Q: What does r2SCAN meta-GGA give for the C-Sb pair (C_i–Sb_Si) in elemental silicon-I?
A: The (2+/1+) level relative to the valence band maximum is -0.16 eV, the (1+/0) level relative to the valence band maximum is 0.37 eV and the (0/1−) level relative to the valence band maximum is 0.79 eV.